First-principles data

Task: estimate the DFT-r2SCAN result for Hf4VIr3 (I4/mmm).
Answer: mean net atomic charge of Hf from Bader analysis 1.53 e, mean net atomic charge of V from Bader analysis 0.12 e and mean net atomic charge of Ir from Bader analysis -2.08 e

Task: estimate the r2SCAN+rVV10 result for YAgPuS4 (Imma).
Answer: calculated energy band gap 0.6 eV

Q: What does DFT-HSE06 give for Sr2Nb2O7 (P21)?
A: The calculated energy band gap is 4.3 eV.
In experiments on Sr2Nb2O7 (layered perovskite, Cmc21), the band gap is 3.9 eV.

Task: estimate the DFT-PBEsol result for CrNi5Cu2 (I4/mmm).
Answer: heat of formation 0.0 eV atom⁻¹

Task: estimate the DFT-r2SCAN result for Ca8Ir2In (C2).
Answer: average volume of calcium atoms by Bader partitioning 20.8 Å^3, average volume of iridium atoms by Bader partitioning 58.2 Å^3 and average volume of indium atoms by Bader partitioning 63.9 Å^3

Q: What does DFT-r2SCAN give for Pd9Ga2Sb (P4/mmm)?
A: The volume-specific absorption cross-section σ_abs/V of a small sphere in H₂O (400–700 nm) is 12 μm²/μm³ and the volume-specific absorption cross-section σ_abs/V of a small sphere in H₂O (700–1350 nm) is 2.8 μm²/μm³.

Q: What does DFT-PBEsol give for CuNiAuIn2 (Cm)?
A: The electronic DOS in a window of about ±0.4 eV centered on the Fermi energy is 0.418 states/eV per atom and the maximum phonon frequency at Γ (simulation cell) is 240.0 cm-1.

Q: What does PBEsol+DMFT at 600 K with U = 6.9 eV and a fixed double counting give for Co8AlSi4 (R-3m) (u: 6.9, double counting: fixed, bands: pbesol, kelvin: 600)?
A: The magnetic-ion contribution to the states at the poorer edge of the DMFT gap (0 if there is no gap or a wide band sets it) is 0.00 %.

Task: estimate the DFT-r2SCAN result for Gd4NS3Cl3 (P63mc).
Answer: nitrogen electric field gradient (Vzz) 1.11 ×10²¹ V/m², asymmetry parameter of the electric field gradient at N 0.02, size of the N NMR quadrupolar coupling CQ 0.549 MHz, highest-frequency N NQR line 0.414 MHz, sulfur electric field gradient (Vzz) 1.83 ×10²¹ V/m² and asymmetry parameter of the electric field gradient at S 0.97

Task: estimate the DFT-r2SCAN result for SrPd2In (R-3m).
Answer: energy width ΔE of the hyperbolic window 0.11 eV and mean imaginary part of the interband dielectric function from 800 to 2500 nm 7.1

Task: estimate the DFT-r2SCAN result for a (110) slab of LiY2Mg2AlB12 (Pmm2).
Answer: surface energy σ 2.1 J m⁻²

Task: estimate the DFT-r2SCAN result for MgMn5Se6 (C2/m) (at 300 K).
Answer: heat-carrier mean free path (median) 25 nm, median group velocity of heat-carrying phonons 2.5 km/s and median relaxation time of heat-carrying phonons 8.9 ps

Q: What does DFT-r2SCAN give for Ca2Cu3Si5 (Ibam)?
A: The plasma frequency is 3.92 eV, the RMS Fermi velocity is 6.60 ×10⁵ m/s, the product of resistivity and mean free path is 23.9 ×10⁻¹⁶ Ω m², the minimum plasma frequency is 1.61 eV, the maximum plasma energy ħω_p is 5.27 eV and the resistivity–mean free path product along the best axis is 14.2 ×10⁻¹⁶ Ω m².

Task: estimate the r2SCAN with HSE06 band edges result for a fluorine dopant on a sulfur site in sulvanite (Cu3VS4).
Answer: zero-phonon line for electron capture in charge state +1 1.20 eV, relaxation energy for electron capture in charge state +1 0.10 eV, average phonon energy for electron capture in charge state +1 47 meV, Huang–Rhys factor (lower bound) for electron capture in the +1 charge state 2.0, classical barrier for electron capture by multiphonon emission at a center of charge +1 3.20 eV and PL peak position for radiative electron capture by the +1 charge state 1.11 eV

Task: estimate the r2SCAN+D3(BJ)-ATM result for the (001) surface of RhBiSe (P213) (12.6 Å film).
Answer: surface electron affinity 4.5 eV

Q: What does BEEF-vdW give for a thin film exposing the (11-20) face of PtPdNi2 (about 8 Å thick, with Zn for the outermost Pd)?
A: The electronic DOS in a window of about ±0.2 eV centered on the Fermi energy is 1.306 states/eV per atom, the spin polarisation of the electronic states near the Fermi level is -66.83 % and the largest local magnetic moment (spin contribution) is 0.786 Bohr magnetons.

Q: What does DFT-r2SCAN give for CrRh3As4 (Pm)?
A: The chromium electric field gradient (Vzz) is -2.08 ×10²¹ V/m², the asymmetry parameter of the electric field gradient at Cr is 0.64, the size of the Cr NMR quadrupolar coupling CQ is 7.55 MHz and the highest-frequency Cr NQR line is 4.03 MHz.

Task: estimate the RPBE result for the (110) surface of Gd2Zn (I4/mmm) (slab: large).
Answer: ΔE_Cl (RPBE) -2.53 eV, OH adsorption energy (RPBE) -1.90 eV and RPBE-calculated ΔE_ads(Cl) − ΔE_ads(OH) -0.632 eV

Task: estimate the r2SCAN+U shifted to the HSE06 gap result for Cs2LiMo3F12 (R-3m).
Answer: long-wavelength refractive index 1.56, optical dielectric constant 2.43, refractive index at 589 nm 1.57, Δn (long-wavelength limit) 0.036, double refraction for 589 nm light 0.037 and Abbe number 53

Q: What does DFT-HSE06 give for K2SrPuF8 (I-4m2)?
A: The calculated minimum direct band gap is 3.95 eV.

Task: estimate the DFT-r2SCAN result for Zr5Te4 (I4/m) (at 300 K).
Answer: cutoff frequency for 50% of the phonon heat transport 46 cm-1 and cutoff frequency for 90% of the phonon heat transport 116 cm-1

Q: What does DFT-r2SCAN give for LiAgPdCl6 (P42nm)?
A: The energy above the ground-state hull is 37 meV/atom, the cohesive energy of the solid is 2.72 eV atom⁻¹ and the density is 3.59 g/cm3.

Q: What does DFT-r2SCAN give for Ca2ZnIn2 (C2/m)?
A: The volume-specific absorption cross-section σ_abs/V of a small sphere in H₂O (400–700 nm) is 22 μm²/μm³ and the volume-specific absorption cross-section σ_abs/V of a small sphere in H₂O (700–1350 nm) is 5.4 μm²/μm³.

Q: What does r2SCAN+rVV10 give for Cs2Sn2O3 (I213)?
A: The B0 is 26 GPa.

Q: What does DFT-r2SCAN give for Ca2Co12P7 (P-6)?
A: The partial DOS of Ca 3d states at EF per eV and Ca atom is 0.11, the partial DOS of Co 3d states at EF per eV and Co atom is 0.29 and the partial DOS of P 3p states at EF per eV and P atom is 0.10.

Q: What does r2SCAN with spin-orbit coupling give for weissbergite (TlSbS2) (P-1) (on the r2SCAN+rVV10 structure)?
A: The calculated energy band gap is 1.5 eV.
Experiment gives it a band gap of 1.67 eV (direct).

Task: estimate the r2SCAN+rVV10 result for KYCuBr5 (C2/c).
Answer: electron effective mass at 5° from the c axis 0.59 m0, electron effective mass along the b axis 1.5 m0 and electron eff. mass (5° off the (100) normal) 1.6 m0

Task: estimate the rSCAN result for AgPtSb (F-43m) (on the lattice of CuPtSb).
Answer: electronic DOS in a window of about ±0.2 eV centered on the Fermi energy 0.394 states/eV per atom and average electron speed at the Fermi level 10.36 10⁵ m/s

Task: estimate the DFT-r2SCAN result for Nd3NiGaS7 (P63) (at 300 K).
Answer: lattice thermal conductivity κL in the a direction 1.3 W m-1 K-1, LTC along the b-axis 1.3 W m-1 K-1 and lattice thermal conductivity along the c axis 2.4 W m-1 K-1

Q: What does r2SCAN+rVV10 give for Cs4(O2)F3 (C2/c)?
A: The heat of formation is -2.2 eV atom⁻¹.

Q: What does DFT-r2SCAN give for TiP2 (P4/nmm)?
A: The titanium electric field gradient (Vzz) is -1.60 ×10²¹ V/m², the asymmetry parameter of the electric field gradient at Ti is 0.00, the size of the Ti NMR quadrupolar coupling CQ is 9.56 MHz and the highest-frequency Ti NQR line is 2.05 MHz.

Task: estimate the r2SCAN with HSE06 band edges result for F vacancy in SrSc2F8 (C2/m) (site 4i at 0.39 0 0.22).
Answer: (+/0) level relative to the valence band maximum 7.03 eV and (+/0) level's depth below the conduction band minimum 1.07 eV